{"compound": "CaCu2Si", "space_group": "P2_1/c", "method": "r2SCAN, quasi-harmonic to first order, at constant pressure, with the electrons' part, if any", "heat capacity at constant pressure at 300 K by r2SCAN [J/(mol K)]": 95.6}
{"compound": "BaInO3", "space_group": "Pm-3m", "method": "r2SCAN, quasi-harmonic to first order, at constant pressure, with the electrons' part, if any", "heat capacity at constant pressure at 300 K by r2SCAN [J/(mol K)]": 116.0}